Computed values

Task: estimate the r²SCAN result for hollandite-type KIr₄O₈ [I4/m].
Answer: interband part of Im ε(ω) at a photon energy of 0.5 eV 1.3, interband part of Im ε(ω) at a photon energy of 0.75 eV 5.5, interband part of Im ε(ω) at a photon energy of 1 eV 6.5, interband part of Im ε(ω) at a photon energy of 1.25 eV 7.5, interband part of Im ε(ω) at a photon energy of 1.5 eV 10 and interband part of Im ε(ω) at a photon energy of 2 eV 3.9